First-principles data

Within WC, Mg2SnO3 [P2/m] is found to have a unit cell volume (Z = 2) of 147.3 Å³.
InAl5B2N8 [P3m1] was studied in r²SCAN, where its cell volume equals 158.6 Å³ and its number of formula units Z equals 1.